With DFT (r2SCAN), we obtain for NbFeIrPt (space group I4̄m2) a resistivity times mean free path along worst axis of 10.7 ×10⁻¹⁶ Ω m² and a spin polarisation of current of 3 %.
With DFT (r2SCAN), we obtain for TiRuIrPt (space group Pmmm) a resistivity times mean free path along worst axis of 9.69 ×10⁻¹⁶ Ω m².